When W2Ta (space group Fmmm) is calculated with EAM (force field), the cell volume is 197.4 Å³ and the number of formula units Z is 4.

When Sr2MnOS3 (space group Cmc21) is calculated with r2SCAN meta-GGA, the cell volume is 1319 Å³, the number of atoms in the cell is 56 and the volume per atom is 23.56 Å³.

We ran CAM-B3LYP on ordered Hg0.25Cd0.75Se0.25Te0.75 (space group R3m) and found that its cell volume (hexagonal axes) is 812.9 Å³ and its number of atoms in the cell is 24.

We ran r²SCAN+U on Mo3CsO9 (space group C2/m) and found that its cell volume (Z = 4) is 810.2 Å³.

When ordered Ba2Si0.25Ge0.75O4 (space group Pm) is calculated with HSE06 hybrid DFT, the cell volume is 469.7 Å³ and the number of atoms in the cell is 28.

When Pt2Te2Cl3F (space group P1) is calculated with rVV10, the cell volume is 188.2 Å³ and the number of formula units Z is 1.

We ran revTPSS on aluminum chloride (space group C2/m) (remark: it relaxed far from the starting structure) and found that its cell volume (16 atoms) is 456.5 Å³ and its volume per atom is 28.53 Å³.

We ran HSEsol on chalcopyrite ZnGeP2 (space group I-42d) and found that its cell volume (16 atoms) is 313.4 Å³.

When Ag7Cu3 (space group C2/m) is calculated with EAM (force field), the cell volume (Z = 2) is 310.3 Å³.

When SnNiLaH (space group Pnma) is calculated with r²SCAN+rVV10, the cell volume (16 atoms) is 277.4 Å³ and the volume per atom is 17.34 Å³.

We ran r2SCAN meta-GGA on Sn3InLa6 (space group Pmm2) (remark: doubtful: it relaxed to a cell whose proportions differ from the given one's by over 8%) and found that its cell volume (10 atoms) is 334.3 Å³.

We ran HSE06+D3(BJ) on C4H12Cl2CuN20 (space group P4nc) and found that its cell volume is 785.4 Å³, its number of atoms in the cell is 78 and its volume per atom is 10.07 Å³.

When ZnSrBa (space group F-43m) is calculated with AM05, the cell volume (Z = 4) is 496.2 Å³.

We ran MS1 on Pt5V (space group P4/mmm) and found that its cell volume is 86.65 Å³ and its number of formula units Z is 1.

When VMnO3 (space group Im-3) is calculated with r2SCAN meta-GGA, the cell volume is 397.6 Å³, the number of atoms in the cell is 40 and the volume per atom is 9.940 Å³.

We ran SOGGA on AlMo (space group P4/nmm) and found that its cell volume is 59.88 Å³ and its number of atoms in the cell is 4.

We ran DFT (PBEsol) on Co13Ti3 (space group P-6m2) and found that its cell volume is 176.2 Å³, its number of atoms in the cell is 16 and its volume per atom is 11.01 Å³.

When Nb2O3I4 (space group C2/c) is calculated with r²SCAN+D4, the cell volume is 1014 Å³ and the number of atoms in the cell is 36.

We ran BLYP on InNiPdMg (space group F-43m) and found that its cell volume is 269.9 Å³, its number of formula units Z is 4 and its volume per atom is 16.87 Å³.

We ran DFT (PBEsol) on PrFeSi (space group P4/nmm) and found that its cell volume is 112.4 Å³, its number of atoms in the cell is 6 and its volume per atom is 18.74 Å³.

We ran DFT (PBE) on Nb2MnRu5C2 (space group P4/mbm) and found that its cell volume (Z = 2) is 256.8 Å³.

When ZnPt (space group Pmmn) is calculated with SCAN+rVV10, the cell volume is 56.07 Å³, the number of formula units Z is 2 and the volume per atom is 14.02 Å³.

We ran r²SCAN+rVV10 on rock-salt RbH (space group Fm-3m) and found that its cell volume is 211.0 Å³, its number of atoms in the cell is 8 and its volume per atom is 26.37 Å³.

We ran r2SCAN meta-GGA on LiSnBr3 (space group P21/m) and found that its cell volume (Z = 2) is 321.7 Å³.